DFT results

Q: What does r²SCAN give for Zr$_{5}$Ge$_{3}$O in No. 193?
A: The real part of the dielectric function at 633 nm is 6.5 and the optical dielectric constant (imaginary part, 633 nm) is 17.

Task: estimate the r²SCAN result for Ag2Te2O7 in Imma.
Answer: real part of the dielectric function at 633 nm 4.3 and optical dielectric constant (imaginary part, 633 nm) 1.4

Q: What does r²SCAN give for Sr$_{8}$Pt$_{2}$In in No. 12?
A: The real part of the dielectric function at 633 nm is -5.5 and the optical dielectric constant (imaginary part, 633 nm) is 9.4.

Task: estimate the r²SCAN result for MgPd$_{7}$Sb$_{2}$ in No. 139.
Answer: real part of the dielectric function at 633 nm -8.6 and optical dielectric constant (imaginary part, 633 nm) 20

Task: estimate the r²SCAN result for NdRh3B2 in P6/mmm.
Answer: real part of the dielectric function at 633 nm -3.6 and optical dielectric constant (imaginary part, 633 nm) 17

Task: estimate the r²SCAN result for Ru2AlP in P4/mmm.
Answer: real part of the dielectric function at 633 nm 10 and optical dielectric constant (imaginary part, 633 nm) 11

Task: estimate the r²SCAN result for TbNiGe$_{2}$ in No. 63.
Answer: real part of the dielectric function at 633 nm 1.8 and optical dielectric constant (imaginary part, 633 nm) 17

Q: What does r²SCAN give for SrLaAuIn in No. 216?
A: The real part of the dielectric function at 633 nm is -5.8 and the optical dielectric constant (imaginary part, 633 nm) is 19.

Q: What does r²SCAN+rVV10 give for RaSrAs$_{6}$ in No. 8?
A: The real part of the dielectric function at 633 nm is 14 and the optical dielectric constant (imaginary part, 633 nm) is 6.0.

Q: What does r²SCAN give for ZrNiZn in No. 189?
A: The real part of the dielectric function at 633 nm is 1.7 and the optical dielectric constant (imaginary part, 633 nm) is 29.

Task: estimate the r²SCAN result for Mg4Pt2Au in R-3m.
Answer: real part of the dielectric function at 633 nm -15 and optical dielectric constant (imaginary part, 633 nm) 17

Task: estimate the r²SCAN result for YAgIn in P-62m.
Answer: real part of the dielectric function at 633 nm 0.84 and optical dielectric constant (imaginary part, 633 nm) 22

Q: What does r²SCAN give for Sr$_{2}$NiAg in No. 38?
A: The real part of the dielectric function at 633 nm is -4.2 and the optical dielectric constant (imaginary part, 633 nm) is 14.

Q: What does r²SCAN+rVV10 give for RbGaSnTe$_{3}$ in No. 63?
A: The real part of the dielectric function at 633 nm is 13 and the optical dielectric constant (imaginary part, 633 nm) is 5.4.

Task: estimate the r²SCAN result for TiPdCuAl in F-43m.
Answer: real part of the dielectric function at 633 nm 1.7 and optical dielectric constant (imaginary part, 633 nm) 16

Q: What does r²SCAN give for Ti3ZnIn2 in P4/mmm?
A: The real part of the dielectric function at 633 nm is 2.2 and the optical dielectric constant (imaginary part, 633 nm) is 17.